Computed values

Q: What does MACE-MPA-0 (machine-learned potential) give for B₂Ni₂Zr (I4/mmm, no. 139)?
A: The unit cell volume is 105.0 Å³ and the number of atoms in the cell is 10.

Task: estimate the PET-MAD-S 1.6 (machine-learned potential) result for Au₃NaS₂ (C2/m, no. 12).
Answer: unit cell volume 563.2 Å³, number of atoms in the cell 24 and volume per atom 23.47 Å³